Calculated properties

Task: estimate the DFT (r2SCAN) result for Zn3Sc3N in Fd-3m.
Answer: E_hull 0.0 meV atom⁻¹, cohesive energy 3.96 eV per atom, electronic density of states at the Fermi level N(E_F) 0.41 per eV per atom, bare Sommerfeld coefficient 6.79 mJ/(mol K²) and mass density 5.31 g/cc

Q: What does PBEsol+DMFT give for InCo5 in P-62m?
A: The electronic specific-heat coefficient γ is 85.80 mJ/(mol K²).

Q: What does DFT (r2SCAN) give for IrRuMnNb in F-43m?
A: The E_hull is 0.0 meV atom⁻¹, the cohesive energy is 6.24 eV per atom, the electronic density of states at the Fermi level N(E_F) is 0.16 per eV per atom, the bare Sommerfeld coefficient is 1.48 mJ/(mol K²), the mass density is 12.17 g/cc and the E_form (SOC) is -0.466 eV per atom.

Q: What does DFT (r2SCAN) give for AlY2Ge2 in Immm?
A: The E_hull is 5 meV atom⁻¹, the cohesive energy is 4.74 eV per atom, the electronic density of states at the Fermi level N(E_F) is 0.50 per eV per atom, the bare Sommerfeld coefficient is 5.85 mJ/(mol K²) and the mass density is 5.44 g/cc.

Task: estimate the r2SCAN+rVV10 result for Ba5P2O2 in Ima2.
Answer: constant-volume heat capacity at 50 K 95.4 J/(mol K), constant-volume heat capacity at 100 K 157.5 J/(mol K), constant-volume heat capacity at 200 K 199.8 J/(mol K), constant-volume heat capacity at 298 K 212.4 J/(mol K), constant-volume heat capacity at 600 K 221.4 J/(mol K) and constant-volume heat capacity at 1000 K 223.2 J/(mol K)

Task: estimate the DFT (r2SCAN) result for TaFeCoGa in F-43m.
Answer: E_hull 30 meV atom⁻¹, cohesive energy 5.31 eV per atom, electronic density of states at the Fermi level N(E_F) 0.28 per eV per atom, bare Sommerfeld coefficient 2.64 mJ/(mol K²), mass density 11.65 g/cc and E_form (SOC) -0.261 eV per atom

Q: What does PBEsol+DMFT give for BiAlRu3Y in P-6m2?
A: The electronic specific-heat coefficient γ is 23.868 mJ/(mol K²).

Task: estimate the PBEsol+DMFT result for Co3GeTe2 in P63/mmc.
Answer: electronic specific-heat coefficient γ 22.110 mJ/(mol K²)